HSE06 with spin-orbit coupling predicts that PoO2 (space group P42/mmc) has a band gap by HSE06 with spin-orbit coupling of 0.00 eV, an inversion energy by HSE06 (negative if inverted) of -0.22 eV and a topological band gap by HSE06 of 0.00 eV.